According to DFT (r2SCAN), KIO₃ (#161) has an average electron effective mass of 0.65 m_0.
At the DFT (r2SCAN) level, Li2Pd(SO4)2 (P-1) shows an average electron effective mass of 20.00 m_0.